Simulation summary

1. HfSSe [C2/m]: rev-vdW-DF2 volume of the unit cell (12 atoms) 284.8 Å³
2. Ca2PtCuAl4 [#6]: r²SCAN unit cell volume (Z = 1) 156.2 Å³, volume per atom 19.53 Å³